crystal, symmetry, case, method, net magnetization [μB per atom]
O2Sr, I4/mmm, -, r2SCAN+U, 0.00
At6InO18Rb2, R-3, -, r²SCAN, 0.04
GeSi2, I-4m2, -, r2SCAN+rVV10, 0.00
MnSeTe, -, "sheet, two layers, parallel, Se over Se", rVV10, 0.99
EuF7Sn, P21, -, r²SCAN, 0.67
Co2PdPt5, I4/mmm, uniaxial strain ε = +1.2% along [001], LDA (VWN), 0.70
BaF4OTi, Pbcn, -, HSE, 0.00
CrO6RuSr2, C2/m, -, r2SCAN+U, 0.00
MgS4Zn3, P-43m, -, r2SCAN+rVV10, 0.00
In3MoPd12, P4/mmm, -, r²SCAN, 0.04
N8Na4Np3Ta, R-3m, -, r²SCAN, 0.38
GeLa2MgO6, Fm-3m, -, r²SCAN, 0.00
CdCuF5, C2/m, -, MS1, 0.28
Br4SbSc4Se, P2/c, -, r²SCAN, 0.00
O24Pb7ZnZr8, P1, -, B3LYP, 0.00
IrLi6NaO6, C2/m, -, r²SCAN, 0.00